DFT (r2SCAN) run on Au3CuSn2 (Immm) finished: volume of the unit cell = 231.7 Å³, number of atoms in the cell = 12
DFT (PBE) run on Ga2NP (P3m1) finished: volume of the unit cell = 64.56 Å³, number of atoms in the cell = 4
HSE12s run on LaLuSeS (Cm) finished: volume of the unit cell (8 atoms) = 189.7 Å³, volume per atom = 23.72 Å³
r2SCAN+U run on Ca5Ti5Ge2F38 (P-1) finished: volume of the unit cell (Z = 1) = 773.5 Å³